crystal & symmetry & theory & cell volume V [Å³] & number of formula units Z \\
\hline
HgTaPd & P4/nmm, tetragonal & DFT-PBEsol & 106.0 & 2 \\
BP & P63/mmc & GFN1-xTB (tight binding) & 68.01 & 2 \\